Calculated properties

When C₁₈H₁₀Cd₂N₄O₁₂ (C2/m, no. 12) is calculated with r²SCAN+rVV10, the hole effective mass along b is 8.1 m0, the hole mass 18° off the ab-plane normal is 15 m0 and the m* of holes at 18° from the a-axis is 38 m0.

We ran DFT-r2SCAN on FrTcO4 (I41/amd) and found that its m* of holes parallel to the (001) plane is 7.2 m0 and its hole effective mass along the c axis is 8.3 m0.

We ran DFT-r2SCAN on SrBi2Ta2O9 (Aea2) and found that its m*h,a is 2.2 m0, its hole effective mass along the c axis is 2.5 m0 and its hole effective mass along b is 21 m0.

When O₁₁PbTa₄ (R32, no. 155) is calculated with DFT-r2SCAN, the m* of holes parallel to the (001) plane is 5.4 m0 and the hole effective mass along the c axis is 4.0 m0.

We ran r²SCAN+U on Fe(NH3)2PO4 (P21/c) and found that its hole effective mass along b is 4.7 m0 and its hole mass 6° off the ab-plane normal is 26 m0.

We ran r²SCAN+rVV10 on SrCa2AsCl3 (P4/mmm) and found that its m* of holes parallel to the (001) plane is 0.85 m0 and its hole effective mass along the c axis is 0.21 m0.

When AcHO₅Pu (C2/c, no. 15) is calculated with DFT-r2SCAN, the effective mass of holes at 2° to the c-axis is 8.2 m0 and the hole effective mass along b is 35 m0.

We ran r²SCAN+U on F₄FeMn (Pnc2, no. 30) and found that its m*h,a is 13 m0 and its hole effective mass along b is 35 m0.

When MgS (Pmmn) is calculated with DFT-r2SCAN, the m*h,a is 0.86 m0, the hole effective mass along the c axis is 6.0 m0 and the hole effective mass along b is 13 m0.

We ran r²SCAN+U on InMoO₆Ti (P4₂nm, no. 102) and found that its m* of holes parallel to the (001) plane is 12 m0.

We ran DFT-r2SCAN on Na₂O₂₁P₆Ta₂ (P6₃/m, no. 176) and found that its m* of holes parallel to the (001) plane is 4.4 m0 and its hole effective mass along the c axis is 31 m0.

We ran r²SCAN+rVV10 on C₁₀H₁₄NO₅P (P2₁, no. 4) and found that its m*h,a is 0.94 m0 and its hole effective mass along b is 1.4 m0.

When SrCuAs (P63/mmc) is calculated with DFT-r2SCAN, the m* of holes parallel to the (001) plane is 0.16 m0 and the hole effective mass along the c axis is 0.94 m0.

We ran r²SCAN+rVV10 on Na3Sc2PuTe6 (C2/m) and found that its hole effective mass along b is 0.28 m0, its m* of holes at 2° from the a-axis is 0.68 m0 and its hole mass 2° off the ab-plane normal is 4.3 m0.

When Pr3OsI3 (P21/m) is calculated with r²SCAN+rVV10, the hole effective mass along b is 0.28 m0, the hole effective mass along the c axis is 0.98 m0 and the hole effective mass perpendicular to the bc plane is 5.0 m0.

We ran r²SCAN+U on PrVO3 (P21/c) and found that its hole mass 7° off the ab-plane normal is 10 m0, its hole effective mass along b is 43 m0 and its m* of holes at 7° from the a-axis is 45 m0.